compound  symmetry  functional  remark  transverse speed of sound in a polycrystal [km/s]  elastic Debye temperature [K]
PbSn$_2$Pd$_6$Ca$_3$  C2/m  MACE-MPA-0 (machine-learned potential)  -  1.740  206.5
PdMn$_2$Sc$_3$  P4/mmm  PBEsol  -  2.637  345.7
CoMo$_8$  I4/mmm  r2SCAN  -  3.326  446.9
K$_2$O (dipotassium oxide)  Pnma  PBEsol  -  2.195  269.9
PtZr$_2$  Immm  HSE06  -  2.445  301.0
Cd$_3$MnTe$_4$  P$\bar{4}$3m  PET-OMat-S (machine-learned potential)  not the ground state  1.485  152.1
Pd$_3$AgPt$_8$Ge$_4$  Cm  PET-OMAD-S (machine-learned potential)  -  1.704  232.1
Al$_2$Fe$_7$  P$\bar{3}$m1  PBEsol  -  3.295  487.7